Simulation summary

When Li₂IrSb in F4̄3m is calculated with WC, the unit cell volume (Z = 4) is 240.1 Å³. When InScSe₂ in P4/mmm is calculated with DFT (PBEsol), the unit cell volume (4 atoms) is 90.93 Å³. We ran DFT (PBEsol) on Sr₄Te₃S in Pm3̄m and found that its volume of the unit cell (8 atoms) is 271.4 Å³. We ran DFT (r2SCAN) on LiScIrSb in F4̄3m and found that its conventional cell volume is 264.2 Å³ and its number of atoms in the cell is 16. We ran DFT (r2SCAN) on TiPt₂Zn in I4/mmm and found that its conventional cell volume is 117.3 Å³ and its number of formula units Z is 2. When LiSiBO4 in R3 is calculated with DFT (r2SCAN), the conventional cell volume (hexagonal axes) is 1163 Å³, the number of formula units Z is 18 and the volume per atom is 9.230 Å³. When PbCd3S4 in I-42m is calculated with DFT-LDA, the volume of the conventional unit cell (16 atoms) is 414.7 Å³. When Ca₂Zn₂GeSn in P6̄m2 is calculated with hybrid DFT (HSE06), the volume of the conventional unit cell is 142.9 Å³, the number of formula units Z is 1 and the volume per atom is 23.82 Å³. We ran PBE0 on BaLu₂O₄ in Cmcm and found that its unit cell volume (Z = 4) is 422.2 Å³ and its volume per atom is 15.08 Å³. We ran rVV10 on Ca2CdI6 in P-31m and found that its unit cell volume (Z = 1) is 350.6 Å³ and its volume per atom is 38.96 Å³. When Zn5S3Se2 in Cm is calculated with DFT (r2SCAN), the conventional cell volume is 415.3 Å³, the number of atoms in the cell is 20 and the volume per atom is 20.76 Å³. We ran DFT (r2SCAN) on Ti₄PdAg in Cmmm and found that its conventional cell volume (12 atoms) is 198.3 Å³. When MgZnHg₄Se₆ in Cm is calculated with DFT (r2SCAN), the unit cell volume is 666.2 Å³ and the number of atoms in the cell is 24. We ran hybrid DFT (HSE06) on LiScSiO4 in Pnma and found that its unit cell volume (28 atoms) is 299.3 Å³ and its volume per atom is 10.69 Å³. When ScAlN₂ in P4/nmm is calculated with hybrid DFT (HSE06), the conventional cell volume is 79.62 Å³ and the number of formula units Z is 2. When Cd4S3Te in P3m1 is calculated with vdW-DF-C09, the volume of the unit cell (8 atoms) is 217.9 Å³.